First-principles data

| compound | symmetry | case | theory | result |
|---|---|---|---|---|
| TaMoTe4 | Pmn21 | - | a learned potential, on slabs that it relaxed and DFT didn't | mean surface energy γ of the equilibrium morphology (slabs relaxed by ML force field, not by DFT) 0.44 J/m2; area fraction of the dominant facet family in the Wulff shape (MLIP-relaxed slabs, no DFT relaxation) 58 %; Wulff shape flatness (MLIP-relaxed slabs, no DFT relaxation) 3.186; Wulff shape elongation (MLIP-relaxed slabs, no DFT relaxation) 1.09; ECS sphericity from MLFF-relaxed slabs without DFT relaxation 0.74 |
| Ti3Mo2Si3C | P63/mcm | face: (0 0 1) | a learned potential, on slabs that it relaxed and DFT didn't | mean surface energy γ of the equilibrium morphology (slabs relaxed by ML force field, not by DFT) 2.72 J/m2; area fraction of the dominant facet family in the Wulff shape (MLIP-relaxed slabs, no DFT relaxation) 36 %; Wulff shape flatness (MLIP-relaxed slabs, no DFT relaxation) 1.02; Wulff shape elongation (MLIP-relaxed slabs, no DFT relaxation) 1; ECS sphericity from MLFF-relaxed slabs without DFT relaxation 0.97; A({001})/A_total in the Wulff construction (slabs relaxed by MLIP only, not DFT) 3 % |